Calculated properties

C9H16N2O4S (P21) by r2SCAN+rVV10 => per-atom electron population of the occupied C(2p) states 2.8, occupied C 2p band center relative to the valence band maximum -4.81 eV, per-atom electron population of the occupied H(1s) states 0.7, occupied H 1s band center relative to the valence band maximum -5.29 eV, per-atom electron population of the occupied O(2p) states 4.7, occupied O 2p band center relative to the valence band maximum -2.77 eV
MnInO3 (P21/m) by r2SCAN+U => per-atom electron population of the occupied Mn(3d) states 4.9, occupied Mn 3d band center relative to the valence band maximum -3.14 eV, per-atom electron population of the occupied In(5s) states 0.6, occupied In 5s band center relative to the valence band maximum -5.20 eV, per-atom electron population of the occupied In(5p) states 0.7, occupied In 5p band center relative to the valence band maximum -3.58 eV
La4AsNSe2 (P2/m) by r2SCAN+rVV10 => per-atom electron population of the occupied La(5d) states 1.8, La 5d-band center vs. EF (occupied states) -2.76 eV, per-atom electron population of the occupied La(4f) states 0.2, La 4f-band center vs. EF (occupied states) -2.34 eV, per-atom electron population of the occupied As(4s) states 1.4, As 4s-band center vs. EF (occupied states) -10.49 eV
CaSbO2Cl (Cmcm) by DFT-r2SCAN => per-atom electron population of the occupied Cl(3p) states 5.7, occupied Cl 3p band center relative to the valence band maximum -2.69 eV